First-principles data

GGA-PBEsol gives RuPt2Ni3Si6 (P4mm) a unit-cell volume (Z = 1) of 152.9 Å³.

GGA-PBEsol gives AuAl8 (I4/mmm) a volume of the unit cell (18 atoms) of 289.6 Å³.

r²SCAN gives antimony (Pm-3m) a volume of the conventional unit cell (1 atom) of 29.62 Å³ and a volume per atom of 29.62 Å³.

r²SCAN predicts that TiIrCu (Cmcm) has a unit-cell volume (12 atoms) of 167.4 Å³.

revTPSS gives HfScB4 (P6/mmm) a cell volume V (6 atoms) of 58.98 Å³.

PET-OMat-S (machine-learned potential) gives In2NP (P-3m1) a cell volume of 69.21 Å³ and a number of atoms in the cell of 4.

r2SCAN+rVV10 predicts that CaZr2N3 (Immm) has a unit cell volume of 150.8 Å³ and a number of atoms in the cell of 12.

MS2 gives kesterite-type Ag2ZnGeSe4 a volume of the unit cell of 393.0 Å³, a number of atoms in the cell of 16 and a volume per atom of 24.56 Å³.

GGA-PBEsol gives CaMnS2O8 (C2/m) a volume of the unit cell of 308.7 Å³ and a number of atoms in the cell of 24.

vdW-DF-cx gives C15 ScCo2 a volume of the conventional unit cell of 313.2 Å³ and a number of atoms in the cell of 24.

r²SCAN gives filled skutterudite LaFe4Sb12 a cell volume V of 771.8 Å³ and a number of formula units Z of 2.

r2SCAN+rVV10 predicts that Cs4AuSbCl10 (Cmmm) has a conventional cell volume of 1084 Å³ and a number of formula units Z of 2.

GGA-PBEsol gives Zr3NbCN3 (Amm2) a unit cell volume (16 atoms) of 186.7 Å³.

PET-OMAD-S (machine-learned potential) gives GaB2NSb2 (P3m1) a unit-cell volume (6 atoms) of 95.59 Å³ and a volume per atom of 15.93 Å³.

r²SCAN gives La3Mg2Zn9 (Immm) a unit cell volume of 568.4 Å³, a number of formula units Z of 2 and a volume per atom of 20.30 Å³.

GGA-PBEsol gives Al2PAs (R3m) a cell volume (hexagonal axes) of 260.6 Å³ and a number of formula units Z of 3.